Simulation summary

## GaMgCaSr [F-43m, #216]
r2SCAN meta-GGA results
Ga 4s orbital occupancy per atom: 1.7
centroid of the occupied Ga 4s PDOS (EF = 0): -5.62 eV
Ga 4p orbital occupancy per atom: 3.5
centroid of the occupied Ga 4p PDOS (EF = 0): -1.11 eV

## GaCo2Zn [Fm-3m, #225]
MACE-MPA-0 (machine-learned potential) results
cell volume per atom: 12 Å3/atom

## ScInB2Sb4 [I-42m, #121]
revTPSS results
cell volume per atom: 24 Å3/atom

## Fe4VHf [F-43m, #216]
r2SCAN meta-GGA results
cell volume per atom: 14 Å3/atom

## Mg4B6O12S [I-43m, #217]
r2SCAN meta-GGA results
remark: signs depend on the cell's orientation
piezoelectric stress coefficient e14: 0.40 C m⁻²

## In2CeTlI6 [R3, #146]
r2SCAN+U shifted to the HSE06 gap results
RI at 589 nm (polarization ⊥ c): 2.13
index of refraction along c at a wavelength of 589 nm: 2.09

## amorphous Mo7N3
r2SCAN meta-GGA results
remark: a learned potential made the glass; some cells are partly ordered
vibrational specific heat (harmonic, T = 500 K): 0.325 kJ/(kg K)
vibrational specific heat (harmonic, T = 600 K): 0.332 kJ/(kg K)

## gallium tantalate [Pna2_1, #33]
r2SCAN meta-GGA results
shear modulus: 86.5 GPa
Young's modulus of elasticity: 229 GPa
Poisson ratio: 0.32
density ρ: 8.18 g/cm3
B: 213 GPa
A^U: 0.15

## FeCaTeO6 [P312, #149]
r2SCAN+U and PBEsol+U results
highest longitudinal piezoelectric constant e: 0.50 C m⁻²
maximum longitudinal piezoelectric strain coefficient: 5.0 pC/N
maximum shear piezoelectric charge constant: 10.6 pC/N
absolute value of the hydrostatic piezoelectric charge coefficient: 0.0 pC/N
maximum longitudinal g coefficient: 32.7 mV m/N
highest thickness coupling coefficient k_t²: 0.7 %

## TaHfGa2N5 [Pm, #6]
r2SCAN meta-GGA results
density ρ: 9.13 g/cm3
energy relative to competing phases: 71 meV atom⁻¹
cohesion energy: 5.96 eV/atom

## CsTeF5 [Pnma], holes
HSE06 with spin–orbit coupling results
remark: The holes are so heavy that they may hop rather than move in bands, which the calculation assumes
900 K Seebeck coefficient when doped to 1e+18 carriers per cubic centimeter: 840 μV K⁻¹
900 K Seebeck coefficient when doped to 1e+19 carriers per cubic centimeter: 642 μV K⁻¹
900 K Seebeck coefficient when doped to 1e+20 carriers per cubic centimeter: 443 μV K⁻¹
900 K Seebeck coefficient when doped to 1e+21 carriers per cubic centimeter: 244 μV K⁻¹

## zircon gadolinium vanadate (100), 3.6 Å thin film
r2SCAN meta-GGA results
net magnetization: 1.2 Bohr magnetons per atom